Simulation summary

With r²SCAN, we obtain for Sc2Ir3Ga (P-3m1, No. 164) a volume-normalised absorption cross-section of a small spherical particle in water over 400–700 nm of 17 μm²/μm³ and a volume-normalised absorption cross-section of a small spherical particle in water over 700–1350 nm of 3.6 μm²/μm³.
Calculations on Mn2Pt6B (Fm-3m, No. 225) with r²SCAN yield a volume-normalised absorption cross-section of a small spherical particle in water over 400–700 nm of 14 μm²/μm³ and a volume-normalised absorption cross-section of a small spherical particle in water over 700–1350 nm of 3.9 μm²/μm³.
Calculations on Hf2ZrRu5B2 (P4/mbm, No. 127) with r²SCAN yield a volume-normalised absorption cross-section of a small spherical particle in water over 400–700 nm of 7.2 μm²/μm³ and a volume-normalised absorption cross-section of a small spherical particle in water over 700–1350 nm of 5.5 μm²/μm³.
Calculations on Li4Ba3Bi4 (Immm, No. 71) with r2SCAN+rVV10 yield a volume-normalised absorption cross-section of a small spherical particle in water over 400–700 nm of 6.7 μm²/μm³ and a volume-normalised absorption cross-section of a small spherical particle in water over 700–1350 nm of 2.0 μm²/μm³.
Calculations on UNi2Ru (P4/mmm) with r²SCAN yield a volume-normalised absorption cross-section of a small spherical particle in water over 400–700 nm of 6.0 μm²/μm³ and a volume-normalised absorption cross-section of a small spherical particle in water over 700–1350 nm of 2.8 μm²/μm³.
Calculations on Sc3AgAl3Si2 (P-62m, No. 189) with r²SCAN yield a volume-normalised absorption cross-section of a small spherical particle in water over 400–700 nm of 13 μm²/μm³ and a volume-normalised absorption cross-section of a small spherical particle in water over 700–1350 nm of 4.6 μm²/μm³.
With r²SCAN, we obtain for La2Pd4Ge3P (P-4m2) a volume-normalised absorption cross-section of a small spherical particle in water over 400–700 nm of 22 μm²/μm³ and a volume-normalised absorption cross-section of a small spherical particle in water over 700–1350 nm of 7.2 μm²/μm³.
With r²SCAN, we obtain for PrPdHg (P-62m) a volume-normalised absorption cross-section of a small spherical particle in water over 400–700 nm of 18 μm²/μm³ and a volume-normalised absorption cross-section of a small spherical particle in water over 700–1350 nm of 6.9 μm²/μm³.